Computed values

Formula & Symmetry & System & Theory & Result \\
\hline
Mn3FeB4 & Pm & (100) slab, terminated by MnB over MnB and FeB & DFT (r2SCAN) & workfunction 4.67 eV \\
CaH4O2Br2 & C2/m & - & hybrid DFT (HSE06) & calculated direct gap Eg,dir 6.235 eV \\